Calculations on Ca₂VO₄Br [#57] with r2SCAN meta-GGA yield a Bader volume averaged over Ca sites of 12.4 Å^3, a Bader volume averaged over V sites of 7.2 Å^3, a Bader volume averaged over O sites of 15.0 Å^3 and a Bader volume averaged over Br sites of 33.8 Å^3.

With r2SCAN meta-GGA, we obtain for Pd₆Zn₂B [#225] a Bader volume averaged over Pd sites of 16.1 Å^3, a Bader volume averaged over Zn sites of 12.2 Å^3 and a Bader volume averaged over B sites of 5.3 Å^3.

Calculations on Ag4Au7Ge [P-1] with r2SCAN meta-GGA yield a Bader volume averaged over Ag sites of 16.1 Å^3, a Bader volume averaged over Au sites of 19.6 Å^3 and a Bader volume averaged over Ge sites of 15.0 Å^3.

With r2SCAN meta-GGA, we obtain for Ta5Ru6In [P2/m] a Bader volume averaged over Ta sites of 13.4 Å^3, a Bader volume averaged over Ru sites of 18.0 Å^3 and a Bader volume averaged over In sites of 15.0 Å^3.

With r2SCAN meta-GGA, we obtain for TaAl₇ [#225] a Bader volume averaged over Ta sites of 21.9 Å^3 and a Bader volume averaged over Al sites of 15.1 Å^3.

Calculations on YScRu₂ [#225] with r2SCAN meta-GGA yield a Bader volume averaged over Y sites of 13.7 Å^3, a Bader volume averaged over Sc sites of 10.5 Å^3 and a Bader volume averaged over Ru sites of 23.6 Å^3.

With r2SCAN+U, we obtain for BaSrCrO₄ [#11] a Bader volume averaged over Ba sites of 25.2 Å^3, a Bader volume averaged over Sr sites of 16.9 Å^3, a Bader volume averaged over Cr sites of 8.1 Å^3 and a Bader volume averaged over O sites of 17.1 Å^3.

Calculations on Eu₂SnBr₆ [#166] with r2SCAN+rVV10 yield a Bader volume averaged over Eu sites of 21.2 Å^3, a Bader volume averaged over Sn sites of 24.1 Å^3 and a Bader volume averaged over Br sites of 40.6 Å^3.

Calculations on KLaPuBr₆ [#163] with r2SCAN+U yield a Bader volume averaged over K sites of 23.4 Å^3, a Bader volume averaged over La sites of 22.2 Å^3, a Bader volume averaged over Pu sites of 25.1 Å^3 and a Bader volume averaged over Br sites of 45.6 Å^3.

Calculations on Ti2InC [R-3m] with r2SCAN meta-GGA yield a Bader volume averaged over Ti sites of 10.2 Å^3, a Bader volume averaged over In sites of 26.0 Å^3 and a Bader volume averaged over C sites of 13.7 Å^3.

Calculations on β-ZrSi with r2SCAN meta-GGA yield a Bader volume averaged over Zr sites of 15.1 Å^3 and a Bader volume averaged over Si sites of 20.1 Å^3.

With r2SCAN meta-GGA, we obtain for Eu(SO₄)Cl [#14] a Bader volume averaged over Eu sites of 15.4 Å^3, a Bader volume averaged over S sites of 3.4 Å^3, a Bader volume averaged over Cl sites of 28.6 Å^3 and a Bader volume averaged over O sites of 14.6 Å^3.

With r2SCAN meta-GGA, we obtain for Sc2SiS [Cmcm] a Bader volume averaged over Sc sites of 11.2 Å^3, a Bader volume averaged over Si sites of 24.0 Å^3 and a Bader volume averaged over S sites of 25.3 Å^3.

Calculations on Ca7MgZn2 [I4/mmm] with r2SCAN meta-GGA yield a Bader volume averaged over Ca sites of 20.8 Å^3, a Bader volume averaged over Mg sites of 71.5 Å^3 and a Bader volume averaged over Zn sites of 62.4 Å^3.

With r2SCAN meta-GGA, we obtain for Y₆RhPt₅ [#71] a Bader volume averaged over Y sites of 14.4 Å^3, a Bader volume averaged over Rh sites of 25.5 Å^3 and a Bader volume averaged over Pt sites of 27.9 Å^3.

With r2SCAN meta-GGA, we obtain for BaSr2CdO4 [Cmcm] a Bader volume averaged over Ba sites of 24.7 Å^3, a Bader volume averaged over Sr sites of 17.0 Å^3, a Bader volume averaged over Cd sites of 16.0 Å^3 and a Bader volume averaged over O sites of 17.0 Å^3.

With r2SCAN+rVV10, we obtain for Ba₄BiSbAt₂ [#10] a Bader volume averaged over Ba sites of 31.9 Å^3, a Bader volume averaged over Bi sites of 62.5 Å^3, a Bader volume averaged over Sb sites of 60.8 Å^3 and a Bader volume averaged over At sites of 62.8 Å^3.

With r2SCAN+U, we obtain for Sr3CuFe2O9 [P-3m1] a Bader volume averaged over Sr sites of 15.1 Å^3, a Bader volume averaged over Cu sites of 7.6 Å^3, a Bader volume averaged over Fe sites of 6.5 Å^3 and a Bader volume averaged over O sites of 11.7 Å^3.

With r2SCAN+U, we obtain for Sr₂CoInO₅ [#36] a Bader volume averaged over Sr sites of 15.7 Å^3, a Bader volume averaged over Co sites of 9.0 Å^3, a Bader volume averaged over In sites of 12.1 Å^3 and a Bader volume averaged over O sites of 13.9 Å^3.

With r2SCAN+U, we obtain for RaPu(PO4)2 [C2/c] a Bader volume averaged over Ra sites of 26.9 Å^3, a Bader volume averaged over Pu sites of 15.2 Å^3, a Bader volume averaged over P sites of 2.7 Å^3 and a Bader volume averaged over O sites of 14.2 Å^3.

With r2SCAN+rVV10, we obtain for C18H12B2O4 [P21212] a Bader volume averaged over C sites of 10.8 Å^3, a Bader volume averaged over H sites of 6.7 Å^3, a Bader volume averaged over B sites of 2.2 Å^3 and a Bader volume averaged over O sites of 16.3 Å^3.

With r2SCAN meta-GGA, we obtain for Sc6NiRu [I4/mmm] a Bader volume averaged over Sc sites of 17.8 Å^3, a Bader volume averaged over Ni sites of 24.8 Å^3 and a Bader volume averaged over Ru sites of 31.4 Å^3.

With r2SCAN meta-GGA, we obtain for YSc₂Ru₂ [#127] a Bader volume averaged over Y sites of 17.6 Å^3, a Bader volume averaged over Sc sites of 11.2 Å^3 and a Bader volume averaged over Ru sites of 28.3 Å^3.

With r2SCAN meta-GGA, we obtain for Co₃PdAl₄ [#123] a Bader volume averaged over Co sites of 18.3 Å^3, a Bader volume averaged over Pd sites of 20.4 Å^3 and a Bader volume averaged over Al sites of 5.5 Å^3.

With r2SCAN meta-GGA, we obtain for LaMg₂In₂ [#139] a Bader volume averaged over La sites of 27.2 Å^3, a Bader volume averaged over Mg sites of 8.7 Å^3 and a Bader volume averaged over In sites of 44.4 Å^3.

Calculations on SmZn₅ [#191] with r2SCAN meta-GGA yield a Bader volume averaged over Sm sites of 19.7 Å^3 and a Bader volume averaged over Zn sites of 16.3 Å^3.

With r2SCAN+rVV10, we obtain for CsLa₂CuSe₃S [#63] a Bader volume averaged over Cs sites of 35.8 Å^3, a Bader volume averaged over La sites of 22.0 Å^3, a Bader volume averaged over Cu sites of 15.1 Å^3, a Bader volume averaged over Se sites of 36.3 Å^3 and a Bader volume averaged over S sites of 29.3 Å^3.

Calculations on RbNa2Ag3As2 [R-3m] with r2SCAN+rVV10 yield a Bader volume averaged over Rb sites of 27.3 Å^3, a Bader volume averaged over Na sites of 10.7 Å^3, a Bader volume averaged over Ag sites of 24.7 Å^3 and a Bader volume averaged over As sites of 35.7 Å^3.

Calculations on BaZrSi₂O₇ [#14] with r2SCAN meta-GGA yield a Bader volume averaged over Ba sites of 24.5 Å^3, a Bader volume averaged over Zr sites of 10.1 Å^3, a Bader volume averaged over Si sites of 2.8 Å^3 and a Bader volume averaged over O sites of 16.4 Å^3.

Calculations on CaPa₂Se₆ [#12] with r2SCAN+rVV10 yield a Bader volume averaged over Ca sites of 14.3 Å^3, a Bader volume averaged over Pa sites of 20.0 Å^3 and a Bader volume averaged over Se sites of 39.6 Å^3.

With r2SCAN+rVV10, we obtain for Fr₆ICl₅ [#12] a Bader volume averaged over Fr sites of 45.6 Å^3, a Bader volume averaged over I sites of 59.5 Å^3 and a Bader volume averaged over Cl sites of 40.4 Å^3.

With r2SCAN+rVV10, we obtain for Sr4Bi2O [I4/mmm] a Bader volume averaged over Sr sites of 20.7 Å^3, a Bader volume averaged over Bi sites of 58.8 Å^3 and a Bader volume averaged over O sites of 17.7 Å^3.